Crystal  Space group  Method  Result
Ba2CeTiO6  C2/m  DFT (r2SCAN)  unit-cell volume 297.8 Å³; number of formula units Z 2
B20 CoSi  P2_13  DFT (PBE)  cell volume V 86.97 Å³; number of atoms in the cell 8
CsLiSnS2  C2/m  r2SCAN+rVV10  unit-cell volume (20 atoms) 557.4 Å³; volume per atom 27.87 Å³
Mg3In2B2  P-6m2  DFT (r2SCAN)  cell volume V (7 atoms) 117.7 Å³; volume per atom 16.82 Å³